{"formula": "ErW(CN)8·4H2O", "sg": "P4/nmm", "xc": "r2SCAN+rVV10", "net magnetic moment excluding 4f moments [μB per formula unit]": 0.00}
{"formula": "NdCo9Ga4", "sg": "I4/mcm", "xc": "DFT-r2SCAN", "net magnetic moment excluding 4f moments [μB per formula unit]": 13.75, "magnetization excluding 4f moments [T]": 0.86, "percentage spin polarisation at EF without 4f moments": -39}
{"formula": "NdFeGe2 (neodymium iron germanide)", "sg": "#2", "xc": "DFT-r2SCAN", "net magnetic moment excluding 4f moments [μB per formula unit]": 0.00}
{"formula": "Cu3ErPb2Sr2O8", "sg": "#123", "xc": "DFT-r2SCAN", "net magnetic moment excluding 4f moments [μB per formula unit]": 0.00}
{"formula": "Co2Pr2SiC", "sg": "#71", "xc": "DFT-r2SCAN", "net magnetic moment excluding 4f moments [μB per formula unit]": 0.00}
{"formula": "Cs2Pm2PaSe6 (cesium promethium protactinium selenide)", "sg": "#12", "xc": "r2SCAN+rVV10", "net magnetic moment excluding 4f moments [μB per formula unit]": 1, "magnetization excluding 4f moments [T]": 0.029}
{"formula": "Tb6PuO12 (terbium plutonium oxide)", "sg": "#148", "xc": "DFT-r2SCAN", "net magnetic moment excluding 4f moments [μB per formula unit]": 2, "magnetization excluding 4f moments [T]": 0.087}
{"formula": "Dy2Cr2C3", "sg": "C2/m", "xc": "DFT-r2SCAN", "net magnetic moment excluding 4f moments [μB per formula unit]": 0.00}
{"formula": "C22H18CuEr2N2O18", "sg": "P-1", "xc": "r2SCAN+rVV10", "net magnetic moment excluding 4f moments [μB per formula unit]": 1, "magnetization excluding 4f moments [T]": 0.019}
{"formula": "PrCrGe3 (praseodymium chromium germanide)", "sg": "#194", "xc": "DFT-r2SCAN", "net magnetic moment excluding 4f moments [μB per formula unit]": 0.00}